orthorhombic SrSc₂S₄ in Pnma, no. 62 by r²SCAN (remark: without LO-TO splitting) => ω_max(Γ) 374 1/cm
tetragonal In₂IrO₆ in P4₂/mnm, no. 136 by PBEsol+U (remark: without LO-TO splitting) => ω_max(Γ) 747 1/cm
ZrIr2Zn in P4/mmm by GGA-PBEsol (remark: without LO-TO splitting) => ω_max(Γ) 225 1/cm
orthorhombic chlorotrifluoromethane (CClF₃) in Cmc2₁, no. 36, at 8 gigapascals by BLYP+D3(BJ) (remark: without LO-TO splitting) => ω_max(Γ) 1090 1/cm